First-principles data

Within DFT-HSE06, monoclinic Na3S6UV2 (space group C2/m, no. 12) is found to have a calculated energy band gap of 1.4 eV.